Simulation summary

## Ba2PtAs2 (space group C2/m), (010) surface plane, 6.4 Å slab
PET-OMat-S (machine-learned potential) results
surface energy: 0.60 J/m2

## NiCu4Al2 (space group Cm), (010) surface plane, 3.6 Å slab
r2SCAN results
surface energy: 1.79 J/m2